[DFT (r2SCAN)] SnPd4SrAs2 (P4/mmm): formation energy from the elements = -0.67 eV/atom
[r2SCAN+rVV10] U2CaBa3S9 (P-3m1): formation energy from the elements = -2.05 eV/atom
[DFT (r2SCAN)] zirconium(IV) nitride (R-3m): formation energy from the elements = -1.75 eV/atom
[SCAN] 2H-vanadium ditelluride (P63/mmc) (remark: doubtful: it includes the strain energy of another functional's geometry): formation energy from the elements = -0.37 eV/atom
[HSE06+D3(BJ)] AsSeF (P21): formation energy from the elements = -0.93 eV/atom
[DFT (r2SCAN)] CoNiPd3 (P21/m): formation energy from the elements = 0.01 eV/atom
[hybrid DFT (HSE06)] Au7Ir (Fm-3m): formation energy from the elements = 0.19 eV/atom
[r2SCAN+rVV10] ZnAgTe2 (I-42d): formation energy from the elements = -0.18 eV/atom
[DFT (r2SCAN)] Mg14YSi (Amm2): formation energy from the elements = -0.01 eV/atom
[MACE-MPA-0 (machine-learned potential)] GaAl3P3As (Amm2): formation energy from the elements = -0.55 eV/atom
[r2SCAN+rVV10] AuBa3P (P21/m): formation energy from the elements = -0.84 eV/atom
[r2SCAN+rVV10] HgIBr3 (C2/m): formation energy from the elements = -0.25 eV/atom
[DFT (r2SCAN)] MgLa8 (I4/mmm): formation energy from the elements = 0.00 eV/atom
[r2SCAN+U] NiLuF6 (C2/m): formation energy from the elements = -3.06 eV/atom
[DFT (r2SCAN)] ordered FeTe1.5S0.5 (Pm): formation energy from the elements = -0.10 eV/atom
[r2SCAN+SOC] LaCsTe2 (R3m) (remark: doubtful: it includes the strain energy of another functional's geometry): formation energy from the elements = -1.75 eV/atom